Q: What does r²SCAN+rVV10 give for Ag2CdSiSeS3 (space group Cm)?
A: The largest longitudinal-mode acousto-optic figure of merit is 23.21 10⁻¹⁵ s³/kg, the maximum Brillouin figure of merit n⁷p²/(ρv) is 861.4 10⁻⁹ m² s/kg, the orientation-averaged dn/dp is 6.13 10⁻³ per GPa and the highest photoelastic stress coefficient is 67.8 per TPa.